DFT results

[r²SCAN+D3] dioptase (CuSiO3·H2O): Cu spin moment = 0.70 μ_B
[PBE0] Er-211 (CuEr2BaO5) (remark: 4f moments left out): Cu spin moment = 0.71 μ_B